Simulation summary

| compound | symmetry | theory | result |
|---|---|---|---|
| Mg2RhAu | P4/mmm, #123 | r2SCAN | cell volume 63.68 Å³; number of atoms in the cell 4; volume per atom 15.92 Å³ |
| CuRe2(NH3)4O8 | P-1, #2 | r2SCAN+U+rVV10 | cell volume (27 atoms) 274.3 Å³; volume per atom 10.16 Å³ |
| CaMgSb | I4/mmm, #139 | r2SCAN+rVV10 | cell volume V 316.9 Å³; number of atoms in the cell 12 |
| Bi5SbWO12 | P1, #1 | r2SCAN | cell volume 294.9 Å³; number of formula units Z 1; volume per atom 15.52 Å³ |